Computed values

* Li5 Mg3 (Cmmm): LAK cell volume 323.6 Å³, number of formula units Z 2, volume per atom 20.22 Å³
* ordered Mg0.5Zn0.5 (Cmmm): PET-MAD-S 1.6 (machine-learned potential) cell volume (8 atoms) 138.1 Å³, volume per atom 17.27 Å³
* Ni (I4/mmm): EAM (force field) cell volume (2 atoms) 22.32 Å³
* Ag1 Pd1 Sn2 (P-3m1): MACE-MPA-0 (machine-learned potential) cell volume 89.87 Å³, number of atoms in the cell 4
* ordered Sn0.5Si0.125Ge0.375O2 (Immm): r²SCAN+rVV10 cell volume (48 atoms) 498.9 Å³
* aluminum antimonide (AlSb) (Pa-3): PET-MAD-S 1.6 (machine-learned potential) cell volume 431.5 Å³, number of atoms in the cell 16
* rutile titanium dioxide: HSE06 cell volume (6 atoms) 61.80 Å³, volume per atom 10.30 Å³
* Cr1 F4 K2 (I4/mmm): r²SCAN cell volume (14 atoms) 227.4 Å³
* Au1 Br2 Cs3 (I4/mmm): PET-MAD-S 1.6+D3(BJ) (machine-learned potential) cell volume 560.7 Å³, number of formula units Z 2, volume per atom 46.73 Å³
* ordered In0.5Ga0.25Al0.25N (Cm): GFN1-xTB (tight binding) cell volume 236.7 Å³, number of atoms in the cell 16
* In1 Lu1 O1 Y2 (P4/mmm): r²SCAN cell volume (5 atoms) 106.1 Å³, volume per atom 21.22 Å³
* Ge2 Nb1 O6 Zr1 (P4/mmm): LDA cell volume 128.8 Å³, number of atoms in the cell 10